DFT results

compound & space group & system & theory & remark & E$_{form}$ [eV] \\
\hline
Ga$_{3}$InAsSb$_{3}$ & Pmm2 & neutral vacant Sb site (site 2 of 3), 32-site supercell, all Δμ = 0 relative to the elemental phases & r2SCAN+D3(BJ)-ATM+SOC & doubtful: it includes the strain energy of another functional's geometry & 2.41 \\
Zn$_{2}$CdSe$_{3}$ & I-4m2 & neutral vacant Cd site, 30-site supercell, all Δμ = 0 relative to the elemental phases & PET-MAD-S 1.6 (machine-learned potential) & - & 3.19 \\
Cu$_{4}$CsS$_{3}$ & P4/mmm & neutral vacant Cu site, 32-site supercell, all Δμ = 0 relative to the elemental phases & DFT-PBEsol & - & 0.39 \\
BiAu$_{2}$Mg & P4/mmm & neutral Au-on-Mg antisite defect, 32-site supercell, all Δμ = 0 relative to the elemental phases & MS0 & doubtful: it includes the strain energy of another functional's geometry & 1.63 \\
AuBa$_{2}$O$_{2}$Cl & R-3m & neutral vacant Au site, 42-site supercell, all Δμ = 0 relative to the elemental phases & DFT-PBEsol & - & 1.73 \\
AsSe3Tl & P2_1 & neutral missing As atom (V_As), 40-atom cell, from the pure elements & DFT-HSE06 & doubtful: it includes the strain energy of another functional's geometry & 1.34 \\
Al$_{3}$Zr$_{4}$ & P6/mmm & neutral vacant Al site, aluminum chemical potential at its upper limit & DFT-r2SCAN & - & 3.12 \\
SnTi$_{2}$ZrS$_{8}$ & P3m1 & neutral Sn-on-S antisite defect (site 1 of 8), 36-site supercell, all Δμ = 0 relative to the elemental phases & DFT (LDA) & doubtful: it includes the strain energy of another functional's geometry & 1.66 \\